Computed values

cubic BeHg3Te4 (P-43m) (300 K) was studied in r2SCAN+rVV10, where its heat-carrier mean free path (median) equals 29 nm, its median phonon group velocity (heat-carrying modes) equals 1.3 km/s and its median phonon lifetime (heat-carrying modes) equals 16 ps.